Simulation summary

Li3Zr4Ni4In3Pb in R3m, temperature: 300, bands: hse06, carriers: electrons, doping: 19 | AMSET without the carriers' screening of phonons (r2SCAN's bands fitted to HSE06's, with spin-orbit coupling) | AMSET thermopower at n = 10¹⁹ cm⁻³ and T = 300 K: -353 μV/K | peak n-type thermoelectric power factor S²σ at room temperature from AMSET: 49.5 μW/(cm K²) | maximum n-type power factor along the best axis at room temperature (AMSET): 49.7 μW/(cm K²) | AMSET n-type PF_best/PF_worst at room temperature and the optimal doping for the best axis: 1.0 | peak n-type ZT at room temperature with an assumed lattice thermal conductivity: 0.70
GeO2 in Pa-3, temperature: 300, bands: hse06, carriers: electrons, doping: 19 | AMSET (r2SCAN's bands fitted to HSE06's, with spin-orbit coupling) | AMSET thermopower at n = 10¹⁹ cm⁻³ and T = 300 K: -94 μV/K | peak n-type thermoelectric power factor S²σ at room temperature from AMSET: 5.0 μW/(cm K²) | maximum n-type power factor along the best axis at room temperature (AMSET): 5.0 μW/(cm K²) | AMSET n-type PF_best/PF_worst at room temperature and the optimal doping for the best axis: 1.0 | peak n-type ZT at room temperature with an assumed lattice thermal conductivity: 0.14